DFT results

1. YCo2B2 (No. 70): DFT-PBE volume of the unit cell 483.2 Å³, number of atoms in the cell 40, volume per atom 12.08 Å³
2. Co3RhAs4 (No. 6): DFT-PBEsol conventional cell volume 108.0 Å³, number of atoms in the cell 8, volume per atom 13.49 Å³
3. RaBa3Al8O16 (No. 162): DFT (r2SCAN) unit-cell volume 411.3 Å³, number of atoms in the cell 28, volume per atom 14.69 Å³
4. HfZrTiNi4AsP3 (No. 6): DFT-PBEsol volume of the unit cell (11 atoms) 154.6 Å³
5. Y5ScN4 (No. 12): DFT-PBEsol unit cell volume 344.2 Å³, number of formula units Z 2
6. PdNi2Cd (P4/mmm): DFT-PBEsol cell volume (4 atoms) 54.03 Å³
7. LaTeCl (No. 129): r²SCAN+rVV10 cell volume (6 atoms) 170.2 Å³, volume per atom 28.37 Å³
8. KLiTe (P4/nmm): DFT (r2SCAN) unit cell volume (Z = 2) 180.4 Å³
9. PtCd4 (No. 125): DFT-PBEsol unit cell volume (Z = 2) 208.7 Å³, volume per atom 20.87 Å³
10. CdPbSeTe (No. 156): PET-OMAD-S (machine-learned potential) cell volume 146.7 Å³, number of atoms in the cell 4
11. AgLiBeS2 (No. 119): DFT (LDA) unit cell volume (10 atoms) 144.1 Å³
12. Y2ScAlO6 (No. 148): SevenNet-l3i5 (machine-learned potential) unit cell volume (hexagonal axes, Z = 3) 350.5 Å³
13. Sr2Gd2O5 (Pbam): DFT (r2SCAN) unit cell volume 576.0 Å³, number of atoms in the cell 36
14. Co2NiGe2 (No. 160): HSE12 volume of the conventional unit cell (hexagonal axes, Z = 3) 173.4 Å³
15. Ga2PAs (P3m1): DFT (LDA) unit cell volume 83.67 Å³, number of formula units Z 1
16. InGa2P3 (No. 36): DFT-PBE volume of the unit cell (24 atoms) 541.0 Å³, volume per atom 22.54 Å³
17. Rb2SbBr5 (No. 62): r²SCAN+rVV10 volume of the conventional unit cell (32 atoms) 1151 Å³, volume per atom 35.96 Å³
18. CsSnBi (No. 62): DFT (r2SCAN) unit cell volume (24 atoms) 1156 Å³
19. ZrNbN2 (No. 51): r²SCAN+D3(BJ) unit cell volume (8 atoms) 89.65 Å³
20. TiW6Al (No. 166): DFT (r2SCAN) unit-cell volume (hexagonal axes, Z = 3) 376.4 Å³
21. Hg7Se5Te2 (No. 160): Stillinger-Weber (force field) unit cell volume (hexagonal axes, Z = 3) 1246 Å³, volume per atom 29.66 Å³
22. Hf4ZrFeAs9 (No. 85): DFT-PBE volume of the conventional unit cell (30 atoms) 558.3 Å³
23. Li3Rh6SiGe2 (Immm): PET-MAD-S 1.6 (machine-learned potential) conventional cell volume 295.8 Å³, number of atoms in the cell 24, volume per atom 12.33 Å³
24. RhGa3 (No. 136): vdW-DF-cx cell volume V 276.6 Å³, number of atoms in the cell 16, volume per atom 17.29 Å³